Simulation summary

Q: What does rSCAN give for tetragonal MnTl2F5 in #123 (remark: other calculations of this phase find no net moment)?
A: The total spin moment per formula unit is 4.0 μB.

Task: estimate the LDA+U result for rhombohedral FeLaO3 in #167 (remark: other calculations of this phase find no net moment).
Answer: total spin moment per formula unit 5.0 μB